monoclinic Li₃PS₄ (#8) by r2SCAN -> volume of the unit cell 317.8 Å³, number of formula units Z 2, volume per atom 19.86 Å³
tetragonal Ca₂TiVO₆ (#123) by PBEsol (remark: doubtful) -> volume of the unit cell (10 atoms) 109.9 Å³